Ti3Ni2Al3 (space group No. 189)
functional: DFT (r2SCAN)
DOS at E_F: 0.73 per eV per atom

ScPt2Au (space group I-4m2)
functional: DFT (r2SCAN)
DOS at E_F: 0.26 per eV per atom

CaMg2Ir (space group No. 62)
functional: DFT (r2SCAN)
DOS at E_F: 0.41 per eV per atom

Ni4CuZn3 (space group No. 166)
functional: DFT (r2SCAN)
DOS at E_F: 0.50 per eV per atom

ScHf4S8 (space group R-3m)
functional: DFT (r2SCAN)
DOS at E_F: 0.30 per eV per atom

CoBiAs (space group No. 14)
functional: DFT (r2SCAN)
DOS at E_F: 0.10 per eV per atom

La6Bi2SbTe3 (space group C2/m)
functional: r2SCAN+rVV10
DOS at E_F: 0.44 per eV per atom

CuMnS4 (space group No. 14)
functional: DFT (r2SCAN)
DOS at E_F: 0.29 per eV per atom

Ti3RhP2 (space group No. 115)
functional: DFT (r2SCAN)
DOS at E_F: 0.74 per eV per atom

Ti2Ir3Zn (space group No. 123)
functional: DFT (r2SCAN)
DOS at E_F: 0.62 per eV per atom

Zr5ZnSn3 (space group No. 193)
functional: DFT (r2SCAN)
DOS at E_F: 0.67 per eV per atom

Ta2NbAu (space group No. 65)
functional: DFT (r2SCAN)
DOS at E_F: 0.70 per eV per atom